First-principles data

[r²SCAN] InAlRuO6 (space group P-31c, #163): phonon entropy at 50 K = 6.3 J/(mol K), phonon entropy at 100 K = 29.7 J/(mol K), phonon entropy at 200 K = 90.0 J/(mol K), phonon entropy at 298 K = 147.6 J/(mol K), phonon entropy at 600 K = 278.1 J/(mol K), phonon entropy at 1000 K = 387.0 J/(mol K)
[r²SCAN] Ca2CuZn2P3 (space group P6_3/mmc, #194): phonon entropy at 50 K = 16.8 J/(mol K), phonon entropy at 100 K = 68.8 J/(mol K), phonon entropy at 200 K = 166.4 J/(mol K), phonon entropy at 298 K = 236.8 J/(mol K), phonon entropy at 600 K = 370.4 J/(mol K), phonon entropy at 1000 K = 470.4 J/(mol K)
[r²SCAN+rVV10] KSrPS4 (space group Pnma, #62): phonon entropy at 50 K = 33.6 J/(mol K), phonon entropy at 100 K = 86.8 J/(mol K), phonon entropy at 200 K = 169.4 J/(mol K), phonon entropy at 298 K = 227.5 J/(mol K), phonon entropy at 600 K = 341.6 J/(mol K), phonon entropy at 1000 K = 428.4 J/(mol K)
[r²SCAN+rVV10] Tl2PaI2Cl4 (space group C2/m, #12): phonon entropy at 50 K = 134.1 J/(mol K), phonon entropy at 100 K = 247.5 J/(mol K), phonon entropy at 200 K = 385.2 J/(mol K), phonon entropy at 298 K = 471.6 J/(mol K), phonon entropy at 600 K = 625.5 J/(mol K), phonon entropy at 1000 K = 739.8 J/(mol K)
[r²SCAN] LaGeBO5 (space group P3_1, #144): phonon entropy at 50 K = 9.6 J/(mol K), phonon entropy at 100 K = 36.0 J/(mol K), phonon entropy at 200 K = 90.4 J/(mol K), phonon entropy at 298 K = 137.6 J/(mol K), phonon entropy at 600 K = 246.4 J/(mol K), phonon entropy at 1000 K = 340.0 J/(mol K)
[r²SCAN] Mg2Rh3O8 (space group C2/m): phonon entropy at 50 K = 10 J/(mol K), phonon entropy at 100 K = 42 J/(mol K), phonon entropy at 200 K = 130 J/(mol K), phonon entropy at 298 K = 216 J/(mol K), phonon entropy at 600 K = 408 J/(mol K), phonon entropy at 1000 K = 566 J/(mol K)
[r²SCAN] chalcopyrite BeGeAs2: phonon entropy at 50 K = 8.4 J/(mol K), phonon entropy at 100 K = 30.4 J/(mol K), phonon entropy at 200 K = 71.6 J/(mol K), phonon entropy at 298 K = 103.2 J/(mol K), phonon entropy at 600 K = 166.8 J/(mol K), phonon entropy at 1000 K = 216.4 J/(mol K)
[r²SCAN] TaIrSi (space group F-43m, #216): phonon entropy at 50 K = 6.0 J/(mol K), phonon entropy at 100 K = 23.7 J/(mol K), phonon entropy at 200 K = 58.8 J/(mol K), phonon entropy at 298 K = 84.9 J/(mol K), phonon entropy at 600 K = 134.4 J/(mol K), phonon entropy at 1000 K = 172.2 J/(mol K)
[r²SCAN] Zr9Mo4O3 (space group P63/mmc): phonon entropy at 50 K = 27 J/(mol K), phonon entropy at 100 K = 125 J/(mol K), phonon entropy at 200 K = 314 J/(mol K), phonon entropy at 298 K = 451 J/(mol K), phonon entropy at 600 K = 715 J/(mol K), phonon entropy at 1000 K = 917 J/(mol K)
[r²SCAN+rVV10] BaSe2F10 (space group C2/c): phonon entropy at 50 K = 40 J/(mol K), phonon entropy at 100 K = 113 J/(mol K), phonon entropy at 200 K = 243 J/(mol K), phonon entropy at 298 K = 343 J/(mol K), phonon entropy at 600 K = 549 J/(mol K), phonon entropy at 1000 K = 710 J/(mol K)
[r²SCAN] CaRh6As4 (space group P-6m2, #187): phonon entropy at 50 K = 30 J/(mol K), phonon entropy at 100 K = 114 J/(mol K), phonon entropy at 200 K = 261 J/(mol K), phonon entropy at 298 K = 361 J/(mol K), phonon entropy at 600 K = 547 J/(mol K), phonon entropy at 1000 K = 685 J/(mol K)
[r²SCAN+U] Mg2Co3O8 (space group P-1, #2): phonon entropy at 50 K = 5 J/(mol K), phonon entropy at 100 K = 26 J/(mol K), phonon entropy at 200 K = 99 J/(mol K), phonon entropy at 298 K = 176 J/(mol K), phonon entropy at 600 K = 360 J/(mol K), phonon entropy at 1000 K = 516 J/(mol K)
[r²SCAN+U] TlCrMo2O8 (space group Pnma, #62): phonon entropy at 50 K = 42 J/(mol K), phonon entropy at 100 K = 101 J/(mol K), phonon entropy at 200 K = 206 J/(mol K), phonon entropy at 298 K = 289 J/(mol K), phonon entropy at 600 K = 464 J/(mol K), phonon entropy at 1000 K = 608 J/(mol K)
[r²SCAN] ZnMnSe2 (space group P3m1, #156): phonon entropy at 50 K = 20.8 J/(mol K), phonon entropy at 100 K = 56.0 J/(mol K), phonon entropy at 200 K = 111.2 J/(mol K), phonon entropy at 298 K = 148.0 J/(mol K), phonon entropy at 600 K = 215.6 J/(mol K), phonon entropy at 1000 K = 266.4 J/(mol K)
[r²SCAN] LiSr4Si4N8F (space group P4nc, #104): phonon entropy at 50 K = 18 J/(mol K), phonon entropy at 100 K = 76 J/(mol K), phonon entropy at 200 K = 203 J/(mol K), phonon entropy at 298 K = 315 J/(mol K), phonon entropy at 600 K = 567 J/(mol K), phonon entropy at 1000 K = 779 J/(mol K)
[r²SCAN] BaSrGa4O8 (space group Imm2, #44): phonon entropy at 50 K = 31 J/(mol K), phonon entropy at 100 K = 97 J/(mol K), phonon entropy at 200 K = 220 J/(mol K), phonon entropy at 298 K = 319 J/(mol K), phonon entropy at 600 K = 529 J/(mol K), phonon entropy at 1000 K = 699 J/(mol K)
[r²SCAN] NaNO2 (space group Imm2): phonon entropy at 50 K = 8.0 J/(mol K), phonon entropy at 100 K = 30.8 J/(mol K), phonon entropy at 200 K = 71.2 J/(mol K), phonon entropy at 298 K = 99.2 J/(mol K), phonon entropy at 600 K = 155.6 J/(mol K), phonon entropy at 1000 K = 202.4 J/(mol K); vs expt.: standard entropy = 104 J/(mol K) (298 K)
[r²SCAN] β-NaFeO2-type MgSnN2: phonon entropy at 50 K = 3.6 J/(mol K), phonon entropy at 100 K = 15.6 J/(mol K), phonon entropy at 200 K = 43.2 J/(mol K), phonon entropy at 298 K = 68.8 J/(mol K), phonon entropy at 600 K = 127.2 J/(mol K), phonon entropy at 1000 K = 175.2 J/(mol K)
[r²SCAN+rVV10] AsO2 (space group P-1): phonon entropy at 50 K = 4.8 J/(mol K), phonon entropy at 100 K = 14.7 J/(mol K), phonon entropy at 200 K = 36.0 J/(mol K), phonon entropy at 298 K = 54.9 J/(mol K), phonon entropy at 600 K = 97.5 J/(mol K), phonon entropy at 1000 K = 133.5 J/(mol K)
[r²SCAN+rVV10] TaCl4 (space group C2/m, #12): phonon entropy at 50 K = 21.5 J/(mol K), phonon entropy at 100 K = 57.5 J/(mol K), phonon entropy at 200 K = 118.5 J/(mol K), phonon entropy at 298 K = 162.5 J/(mol K), phonon entropy at 600 K = 245.5 J/(mol K), phonon entropy at 1000 K = 308.0 J/(mol K); vs expt.: standard entropy = 192.5 J/(mol K) (monoclinic, 298 K)
[r²SCAN] BiMoO4F (space group C2/m): phonon entropy at 50 K = 29.4 J/(mol K), phonon entropy at 100 K = 72.1 J/(mol K), phonon entropy at 200 K = 142.1 J/(mol K), phonon entropy at 298 K = 193.9 J/(mol K), phonon entropy at 600 K = 299.6 J/(mol K), phonon entropy at 1000 K = 384.3 J/(mol K)
[r²SCAN] CaNiGe (space group P4/nmm, #129): phonon entropy at 50 K = 10.2 J/(mol K), phonon entropy at 100 K = 34.5 J/(mol K), phonon entropy at 200 K = 75.6 J/(mol K), phonon entropy at 298 K = 102.9 J/(mol K), phonon entropy at 600 K = 153.9 J/(mol K), phonon entropy at 1000 K = 191.7 J/(mol K)
[r²SCAN] Li2MnSnS4 (space group Pc, #7): phonon entropy at 50 K = 24.0 J/(mol K), phonon entropy at 100 K = 70.4 J/(mol K), phonon entropy at 200 K = 156.8 J/(mol K), phonon entropy at 298 K = 223.2 J/(mol K), phonon entropy at 600 K = 353.6 J/(mol K), phonon entropy at 1000 K = 453.6 J/(mol K)
[r²SCAN+U] Ba3NiSb2O9 (space group P63/mmc): phonon entropy at 50 K = 33 J/(mol K), phonon entropy at 100 K = 111 J/(mol K), phonon entropy at 200 K = 255 J/(mol K), phonon entropy at 298 K = 368 J/(mol K), phonon entropy at 600 K = 600 J/(mol K), phonon entropy at 1000 K = 783 J/(mol K)
[r²SCAN] Ca3In2Si3O12 (space group Ia-3d, #230): phonon entropy at 50 K = 12 J/(mol K), phonon entropy at 100 K = 64 J/(mol K), phonon entropy at 200 K = 198 J/(mol K), phonon entropy at 298 K = 322 J/(mol K), phonon entropy at 600 K = 606 J/(mol K), phonon entropy at 1000 K = 844 J/(mol K)
[r²SCAN] NdMnSbO (space group P4/nmm, #129): phonon entropy at 50 K = 16.0 J/(mol K), phonon entropy at 100 K = 46.4 J/(mol K), phonon entropy at 200 K = 96.0 J/(mol K), phonon entropy at 298 K = 130.4 J/(mol K), phonon entropy at 600 K = 196.8 J/(mol K), phonon entropy at 1000 K = 246.8 J/(mol K)
[r²SCAN] A15 Cr3Ge: phonon entropy at 50 K = 4.0 J/(mol K), phonon entropy at 100 K = 24.4 J/(mol K), phonon entropy at 200 K = 70.4 J/(mol K), phonon entropy at 298 K = 105.2 J/(mol K), phonon entropy at 600 K = 171.6 J/(mol K), phonon entropy at 1000 K = 221.6 J/(mol K)
[r²SCAN] CaNb3O6 (space group Immm, #71): phonon entropy at 50 K = 7 J/(mol K), phonon entropy at 100 K = 36 J/(mol K), phonon entropy at 200 K = 113 J/(mol K), phonon entropy at 298 K = 182 J/(mol K), phonon entropy at 600 K = 334 J/(mol K), phonon entropy at 1000 K = 456 J/(mol K)
[r²SCAN+rVV10] NbS2F2 (space group P-1, #2): phonon entropy at 50 K = 7.5 J/(mol K), phonon entropy at 100 K = 26.5 J/(mol K), phonon entropy at 200 K = 71.0 J/(mol K), phonon entropy at 298 K = 109.0 J/(mol K), phonon entropy at 600 K = 187.5 J/(mol K), phonon entropy at 1000 K = 249.5 J/(mol K)
[r²SCAN+U] Ba2MnB6O12 (space group R-3, #148): phonon entropy at 50 K = 29 J/(mol K), phonon entropy at 100 K = 105 J/(mol K), phonon entropy at 200 K = 242 J/(mol K), phonon entropy at 298 K = 355 J/(mol K), phonon entropy at 600 K = 615 J/(mol K), phonon entropy at 1000 K = 850 J/(mol K)
[r²SCAN+U] Ba4FeTaO8 (space group Cmmm, #65): phonon entropy at 50 K = 34 J/(mol K), phonon entropy at 100 K = 111 J/(mol K), phonon entropy at 200 K = 255 J/(mol K), phonon entropy at 298 K = 365 J/(mol K), phonon entropy at 600 K = 588 J/(mol K), phonon entropy at 1000 K = 762 J/(mol K)
[r²SCAN] AgZn2AlS4 (space group I-42m, #121): phonon entropy at 50 K = 31.2 J/(mol K), phonon entropy at 100 K = 82.4 J/(mol K), phonon entropy at 200 K = 172.8 J/(mol K), phonon entropy at 298 K = 240.0 J/(mol K), phonon entropy at 600 K = 371.2 J/(mol K), phonon entropy at 1000 K = 471.2 J/(mol K)